Calculated properties

monoclinic calcium lead bromide Ca5PbBr12 in C2/m, monoclinic by r²SCAN+rVV10 => m_e* 1.50 mₑ
rhombohedral Pb2CaB6O12 in R-3, rhombohedral, -2.25% biaxial strain in the (0001) plane by r²SCAN+rVV10 => m_e* 1.91 mₑ
monoclinic CaSeO3 in P21/c, monoclinic, -1.5% biaxial strain in the (010) plane by DFT-PBEsol => m_e* 1.22 mₑ
BaSnS3 in C2/m by rev-vdW-DF2 => m_e* 0.78 mₑ
triclinic C15H10F2O in P-1, triclinic by r²SCAN+rVV10 => m_e* 3.50 mₑ
triclinic C4H7N5O in P-1, triclinic by r²SCAN+rVV10 => m_e* 2.20 mₑ
monoclinic Gd4Se3S4 in C2/m, monoclinic by r²SCAN+rVV10 => m_e* 0.78 mₑ
orthorhombic calcium ruthenium oxide Ca3Ru2O7 in Cmc21, orthorhombic by DFT-HSE06 => m_e* 2.00 mₑ